Computed values

[DFT-r2SCAN] Pd-Pt-Al compound PdPtAl₂ (Fm3̄m): unit cell volume = 228.6 Å³, number of atoms in the cell = 16, volume per atom = 14.29 Å³
[MACE-MPA-0 (machine-learned potential)] iron nickel boride (FeNi₂B₂) (C2/m) (remark: doubtful: it relaxed to a cell whose proportions differ from the given one's by over 8%): unit cell volume = 88.09 Å³, number of atoms in the cell = 10, volume per atom = 8.809 Å³